Hf6Ga2Ge in P4/mmm by PBEsol => cell volume V 192.8 Å³, number of atoms in the cell 9
Al₂NP in #156 by r2SCAN => cell volume V 59.77 Å³, number of formula units Z 1
ScZn4Ga in P6/mmm by r2SCAN => cell volume V (Z = 1) 96.00 Å³
rock-salt InP in Fm-3m by PET-OMat-S (machine-learned potential) => cell volume V 169.7 Å³, number of formula units Z 4